Simulation summary

With PET-OMat-S (machine-learned potential), we obtain for BaSr2CaS4 in #65 a volume of the unit cell of 448.9 Å³ and a number of atoms in the cell of 16.
Calculations on Gd2SnO4 in #14 with r2SCAN+rVV10 yield a unit-cell volume (28 atoms) of 433.7 Å³ and a volume per atom of 15.49 Å³.
Calculations on VFeAs2 in #26 with MACE-MPA-0 (machine-learned potential) yield a unit cell volume of 114.9 Å³, a number of atoms in the cell of 8 and a volume per atom of 14.36 Å³.
Calculations on Zr2S3Te in Pm with rVV10 yield a cell volume of 154.2 Å³, a number of formula units Z of 1 and a volume per atom of 25.70 Å³.
Calculations on dihafnium nitride (Hf2N) in #166 with LDA yield a conventional cell volume (hexagonal axes) of 131.7 Å³ and a number of formula units Z of 3.
Calculations on AuAlS2 in #166 with LDA yield a unit-cell volume (hexagonal axes, Z = 3) of 223.7 Å³ and a volume per atom of 18.64 Å³.
With r²SCAN, we obtain for lutetium oxychloride (LuOCl) in #166 a cell volume (hexagonal axes, Z = 6) of 342.2 Å³ and a volume per atom of 19.01 Å³.
Calculations on CuAl5 in #164 with GGA-PBEsol yield a unit-cell volume (6 atoms) of 91.54 Å³ and a volume per atom of 15.26 Å³.
With r²SCAN, we obtain for Hf3ZrAu2 in #99 a unit cell volume (6 atoms) of 123.1 Å³ and a volume per atom of 20.52 Å³.
With r2SCAN+D3(BJ), we obtain for CdS in C2 (remark: doubtful) a conventional cell volume of 239.0 Å³ and a number of atoms in the cell of 12.
Calculations on Ti6Sn4W3MoO32 in #1 with r2SCAN+rVV10 yield a volume of the unit cell of 517.5 Å³, a number of formula units Z of 1 and a volume per atom of 11.25 Å³.
Calculations on gallium vanadate (GaVO4) in #12 with r2SCAN+D3(BJ)-ATM yield a unit cell volume (Z = 4) of 269.9 Å³ and a volume per atom of 11.25 Å³.
With r2SCAN+D3(BJ), we obtain for TiO3 in #63 a cell volume V of 163.7 Å³, a number of formula units Z of 4 and a volume per atom of 10.23 Å³.
Calculations on Pd6Cu2B in #225 with WC yield a cell volume (36 atoms) of 490.4 Å³ and a volume per atom of 13.62 Å³.
With LDA, we obtain for carbon dioxide (CO2) in #136 a unit-cell volume (Z = 2) of 72.63 Å³.
Calculations on LiBO2 in Cmc21 with r²SCAN yield a unit cell volume of 110.6 Å³ and a number of atoms in the cell of 16.
With PET-OMat-S (machine-learned potential), we obtain for Ti3Mn2Ru in #123 a volume of the unit cell of 82.47 Å³ and a number of formula units Z of 1.
With r2SCAN+rVV10, we obtain for Zr(SCN)2S in P1 a unit cell volume of 162.6 Å³, a number of formula units Z of 1 and a volume per atom of 20.32 Å³.
Calculations on Cu2ZnPbS2Se2 in Fmm2 with GGA-PBEsol yield a unit cell volume (32 atoms) of 695.2 Å³ and a volume per atom of 21.73 Å³.
Calculations on NdMnSi2 in Cmcm with r²SCAN yield a cell volume (Z = 4) of 296.5 Å³ and a volume per atom of 18.53 Å³.
Calculations on Au3LiZn2 in #123 with r²SCAN yield a unit cell volume (Z = 1) of 91.82 Å³.
With GGA-PBEsol, we obtain for ZrNi2Si2 in #139 a volume of the unit cell of 134.2 Å³ and a number of atoms in the cell of 10.
Calculations on SbBiTe3 in #12 with r2SCAN+D3(BJ) yield a unit cell volume (Z = 4) of 683.4 Å³ and a volume per atom of 34.17 Å³.
Calculations on CeCd2O2F4 in #164 with r2SCAN+rVV10 yield a volume of the unit cell (Z = 1) of 117.4 Å³ and a volume per atom of 13.04 Å³.
Calculations on ilmenite-type manganese titanate with PET-OMat-S (machine-learned potential) yield a unit-cell volume (hexagonal axes, 30 atoms) of 338.4 Å³.
With r²SCAN, we obtain for Si2CO6 in #21 a unit-cell volume of 206.9 Å³ and a number of atoms in the cell of 18.
With r2SCAN+rVV10, we obtain for CaPbGeCl6 in #102 a volume of the unit cell of 519.7 Å³ and a number of formula units Z of 2.
Calculations on Cu4InSn2Bi in Pmm2 with HSE yield a unit cell volume of 156.3 Å³ and a number of atoms in the cell of 8.
With r²SCAN, we obtain for Sr3Ga2O6 in #139 a unit-cell volume of 299.0 Å³ and a number of formula units Z of 2.
Calculations on NbCrCN in #156 with r²SCAN yield a conventional cell volume (Z = 1) of 38.71 Å³.
Calculations on SnInSeS in #160 with BEEF-vdW yield a cell volume (hexagonal axes, Z = 3) of 326.0 Å³.
Calculations on Nb5Se2S2 in C2/m with r2SCAN+rVV10 yield a volume of the conventional unit cell (18 atoms) of 321.1 Å³.